Sb2GaP2As (space group I4mm) by revTPSS -> volume of the unit cell (12 atoms) 258.9 Å³
V2TaNbO8 (space group C222, #21) by DFT-PBEsol -> volume of the unit cell 287.4 Å³, number of formula units Z 2
CrRh2 (space group Cmcm, #63) by DFT-r2SCAN -> volume of the unit cell 162.1 Å³, number of atoms in the cell 12, volume per atom 13.51 Å³
ordered Ba0.5Sr0.5CdF4 (space group Cm, #8) by DFT-PBEsol -> volume of the unit cell (24 atoms) 393.6 Å³, volume per atom 16.40 Å³